DFT results

HfTaCo2Ir2Zn2 (P-4m2) by r²SCAN -> electrons per atom (filled shells, Hf 5d) 3.3, band centre from the Fermi level (filled shells, Hf 5d) -2.93 eV, electrons per atom (filled shells, Ta 5d) 4.1, band centre from the Fermi level (filled shells, Ta 5d) -3.21 eV, electrons per atom (filled shells, Co 3d) 7.9, band centre from the Fermi level (filled shells, Co 3d) -1.97 eV